Calculated properties

When ScNiBi2 (P4/nmm) is calculated with DFT-PBEsol, the volume of the unit cell is 172.9 Å³ and the number of atoms in the cell is 8. We ran r2SCAN+U+rVV10 on potassium sodium iron oxide (K3NaFe2O8) (P-3m1) and found that its volume of the unit cell is 209.9 Å³ and its number of formula units Z is 1.